First-principles data

K2Mn2AsP (space group P4mm)
functional: r2SCAN meta-GGA
unit-cell volume: 142.6 Å³
number of atoms in the cell: 6

TaMo5W3 (space group Imm2)
functional: SevenNet-0 (machine-learned potential)
cell volume (Z = 2): 292.8 Å³
volume per atom: 16.27 Å³

CsLaP4O12 (space group P2_1)
functional: MS2
conventional cell volume: 591.5 Å³
number of formula units Z: 2
volume per atom: 16.43 Å³

VS (space group P-6m2)
functional: r2SCAN meta-GGA
volume of the unit cell (Z = 1): 26.54 Å³